monoclinic Cs4V2O7 in C2/m by r²SCAN+U => unit cell volume 567.8 Å³, number of formula units Z 2
tetragonal Ga2AlP3 in I-4m2 by PET-OMAD-S+D3(BJ) (machine-learned potential) => unit cell volume 236.3 Å³, number of atoms in the cell 12
orthorhombic CsSc4SnO2Te2 in Amm2 by r2SCAN meta-GGA => unit cell volume 510.0 Å³, number of formula units Z 2
orthorhombic IrCuAl2 in Cmme by r2SCAN meta-GGA => unit cell volume 212.6 Å³, number of formula units Z 4, volume per atom 13.29 Å³
Li4Cr3CoO8 in P2 by PBE+U => unit cell volume (Z = 1) 142.6 Å³, volume per atom 8.910 Å³
orthorhombic K3BiSe4 in Cmmm by HSEsol => unit cell volume 484.3 Å³, number of formula units Z 2, volume per atom 30.27 Å³
orthorhombic Ge15Si3Se28S8 in P222 by HSEsol => unit cell volume 2219 Å³, number of atoms in the cell 54, volume per atom 41.10 Å³
orthorhombic CuGeO3 in Pmma by r²SCAN+D4 => unit cell volume (10 atoms) 118.0 Å³
Cu5Sn2Ta2Te10 in P-4 by r²SCAN+rVV10 => unit cell volume (38 atoms) 1071 Å³
tetragonal HfGeS in P4/nmm by DFT (PBEsol) => unit cell volume 101.5 Å³, number of formula units Z 2
Ga in I-43d by PET-OMat-S (machine-learned potential) => unit cell volume (12 atoms) 228.6 Å³
In2ScAlN4 in I-4 by MACE-MPA-0 (machine-learned potential) => unit cell volume 227.2 Å³, number of atoms in the cell 16